Simulation summary

cubic intermetallic SrAg4In (space group F-43m); rev-vdW-DF2; cell volume (Z = 4) 513.0 Å³
monoclinic intermetallic TiAl (space group C2/m); DFT (r2SCAN); cell volume 451.1 Å³; number of formula units Z 14
CdCrSe2 (space group Cm); DFT (r2SCAN); cell volume (8 atoms) 193.0 Å³; volume per atom 24.13 Å³
trigonal Sn3PtS4Se4 (space group P3m1); SCAN+rVV10 (remark: doubtful: the cell isn't fully relaxed); cell volume (12 atoms) 280.6 Å³
CsCl-type PdIn; SCAN+rVV10; cell volume 34.23 Å³; number of formula units Z 1; volume per atom 17.12 Å³
RbAg2VS4 (space group Ama2); r2SCAN+rVV10; cell volume 812.5 Å³; number of atoms in the cell 32; volume per atom 25.39 Å³
monoclinic VB2O4 (space group C2/c); r2SCAN+U; cell volume (28 atoms) 224.6 Å³
orthorhombic sodium palladium sulfide (Na2PdS2) (space group Cmc2_1); vdW-DF-C09; cell volume 393.0 Å³; number of formula units Z 4; volume per atom 19.65 Å³
rhombohedral Si3Ge7 (space group R3m); DFT (r2SCAN); cell volume (hexagonal axes) 658.0 Å³; number of formula units Z 3; volume per atom 21.93 Å³
tetragonal intermetallic Pt2BeZn (space group P4/mmm); DFT (r2SCAN); cell volume 51.12 Å³; number of atoms in the cell 4
β-RbCuC2; hybrid DFT (HSE06); cell volume (4 atoms) 103.4 Å³
Hf3ZrNb2C3N3 (space group Pm); PET-OMat-S (machine-learned potential); cell volume 142.6 Å³; number of formula units Z 1; volume per atom 11.88 Å³
trigonal TaSiGe (space group P3_112); hybrid DFT (HSE06); cell volume (Z = 3) 136.4 Å³
monoclinic molybdenum manganese silicide (Mo3MnSi8) (space group C2/m); DFT (r2SCAN); cell volume (24 atoms) 311.3 Å³
monoclinic sodium lanthanum plutonium selenide (Na2LaPuSe4) (space group P2/m); r2SCAN+rVV10; cell volume (Z = 1) 217.8 Å³; volume per atom 27.22 Å³
orthorhombic GaAsSe (space group Pnma); rev-vdW-DF2; cell volume (Z = 4) 297.0 Å³
monoclinic zirconium tantalum carbide (Zr2TaC2) (space group C2/c); OFR2; cell volume 292.6 Å³; number of atoms in the cell 20; volume per atom 14.63 Å³
tetragonal GeSiO4 (space group P-42_1m); PET-OMat-S (machine-learned potential); cell volume (12 atoms) 106.4 Å³
cubic PtIn6Ge2O9 (space group Fm-3m); r2SCAN+rVV10; cell volume (72 atoms) 1020 Å³
trigonal intermetallic Ti3Nb2Cu5 (space group P3m1); DFT (r2SCAN); cell volume 147.9 Å³; number of atoms in the cell 10; volume per atom 14.79 Å³
TaRuRhGe (space group I-4m2); DFT (PBEsol); cell volume 116.0 Å³; number of formula units Z 2
cubic calcium zirconium lead oxide (Ca4Zr3PbO12) (space group Im-3m); r2SCAN+rVV10; cell volume (40 atoms) 559.2 Å³
cubic intermetallic BaLaPt4 (space group F-43m); optPBE-vdW; cell volume 507.7 Å³; number of formula units Z 4
cubic intermetallic Au2HfAl (space group Fm-3m); MACE-MPA-0 (a learned potential that was trained on PBE), at its own relaxed structure and not DFT's; cell volume (16 atoms) 287.7 Å³; volume per atom 17.98 Å³
MgAl2S4 (space group Fd-3m); PET-OMAD-S (machine-learned potential); cell volume (56 atoms) 1046 Å³
monoclinic lanthanum copper sulfide (La2CuS4) (space group P2_1/c); r2SCAN+rVV10; cell volume (28 atoms) 612.6 Å³
inverse Heusler Fe2CoSi (space group F-43m); r2SCAN0; cell volume (16 atoms) 189.0 Å³
MgWO4·H2O (space group P21/c); DFT (r2SCAN); cell volume 416.5 Å³; number of atoms in the cell 36; volume per atom 11.57 Å³
hexagonal intermetallic Mg2Y (space group P6/mmm); MACE-MPA-0 (machine-learned potential); cell volume 79.83 Å³; number of formula units Z 1; volume per atom 26.61 Å³
Mg3Sc4Cu (space group P4/mmm); DFT (r2SCAN); cell volume 174.3 Å³; number of formula units Z 1
tetragonal indium vanadium oxide (InVO4) (space group I4_1/amd); hybrid DFT (HSE06); cell volume (Z = 4) 291.8 Å³
SnGeO4 (space group P21212); rigid-ion Morse (force field); cell volume (12 atoms) 126.6 Å³